{"compound": "GaO₅SbSr", "space_group": "C2/c", "system": "free holes", "method": "HSE06+SOC", "Seebeck coefficient at 600 K (doping 1e+18 per cm³) [μV/K]": 771, "Seebeck coefficient at 600 K (doping 1e+19 per cm³) [μV/K]": 572, "Seebeck coefficient at 600 K (doping 1e+20 per cm³) [μV/K]": 374, "Seebeck coefficient at 600 K (doping 1e+21 per cm³) [μV/K]": 174}
{"compound": "FORu", "space_group": "P4₂/m", "method": "r2SCAN", "rms displacement along one axis at 0 K (Ru) [Å]": 0.030, "rms displacement along one axis at 0 K (O) [Å]": 0.051, "rms displacement along one axis at 0 K (F) [Å]": 0.059}